When Cs2HfO3 [Cmcm] is calculated with HSE06, the calculated electronic band gap is 2.4 eV.